hexagonal GaAg2Y [P63/mmc, hexagonal] was studied in r²SCAN, where its volume of the unit cell equals 162.6 Å³, its number of atoms in the cell equals 8 and its volume per atom equals 20.32 Å³.
LaPtP [P63/mmc] was studied in r²SCAN, where its volume of the unit cell (Z = 2) equals 127.3 Å³.
Sr3PbS4 [Pm-3m] was studied in GGA-PBEsol, where its volume of the unit cell (Z = 1) equals 211.2 Å³.
orthorhombic Mn2SrO4 [Ama2, orthorhombic] was studied in r²SCAN, where its volume of the unit cell (Z = 4) equals 329.8 Å³.